Calculated properties

Sb2S2Se (R-3m, No. 166), (0001)-plane biaxial strain: -2.25%, cell clamped out of plane
functional: PET-MAD-S 1.6+D3(BJ) (machine-learned potential)
energy relative to the unstrained cell: 8.328 meV/atom
mean in-plane stress, positive in tension: -2.515 GPa

Mn4WHf (F-43m, No. 216), +4.5% strain along [111], no Poisson relaxation
functional: PBEsol
energy relative to the unstrained cell: 29.98 meV/atom
uniaxial stress, positive in tension: 15.78 GPa

La4Se3SCl4 (Pm, No. 6), +1.2% (001) biaxial strain
functional: PET-OMat-S (machine-learned potential)
energy relative to the unstrained cell: 2.159 meV/atom
mean in-plane stress, positive in tension: 1.131 GPa

ordered Mg0.5Zn0.5O (P-4m2, No. 115), uniaxial strain ε = -1% along [001]
functional: rigid-ion Morse (force field)
energy relative to the unstrained cell: 0.132 meV/atom
uniaxial stress, positive in tension: -0.343 GPa

Au3Pt (C2/m, No. 12), +1.2% (001) biaxial strain
functional: SevenNet-l3i5 (machine-learned potential)
energy relative to the unstrained cell: 1.679 meV/atom
mean in-plane stress, positive in tension: 1.245 GPa

hafnium oxide (Pmn21, No. 31), +3.38% [100]/[010] shear strain
functional: TM
energy relative to the unstrained cell: 3.617 meV/atom
shear stress: 3.086 GPa

ordered Si0.5Ge0.5O2 (Cc, No. 9), +1.6% (001) biaxial strain
functional: PET-OMat-S (machine-learned potential)
energy relative to the unstrained cell: 1.977 meV/atom
mean in-plane stress, positive in tension: 1.204 GPa

CsH2I (Pmmn, No. 59), +1.6% (001) biaxial strain
functional: MS2
energy relative to the unstrained cell: 0.714 meV/atom
mean in-plane stress, positive in tension: 0.230 GPa

LiAuH2 (R-3m), +3% uniaxial strain along [0001]
functional: PBEsol
energy relative to the unstrained cell: 2.581 meV/atom
uniaxial stress, positive in tension: 2.738 GPa

GaBN2 (P-4m2, No. 115), uniaxial strain ε = -1% along [110]
functional: PET-MAD-S 1.6+D3(BJ) (machine-learned potential)
energy relative to the unstrained cell: 0.848 meV/atom
uniaxial stress, positive in tension: -3.215 GPa

Sn4ZnPt3La2 (P-4m2, No. 115), +1.5% (001) biaxial strain
functional: SevenNet-l3i5 (machine-learned potential)
energy relative to the unstrained cell: 1.557 meV/atom
mean in-plane stress, positive in tension: 0.703 GPa

PbSn2GeSe2Te2 (Pm, No. 6), +0.8% (001) biaxial strain
functional: LDA
energy relative to the unstrained cell: 0.872 meV/atom
mean in-plane stress, positive in tension: 0.645 GPa